DFT results

Within r2SCAN, HfTe₅ (space group Cmcm, #63) is found to have an average C_abs/V of a small sphere in water (λ = 400–700 nm) of 17.3 μm² per μm³.
Np₂O₂BrCl (space group P4mm, #99) was studied in r2SCAN+U, where its magnetic moment per atom equals 1.3 Bohr magnetons per atom.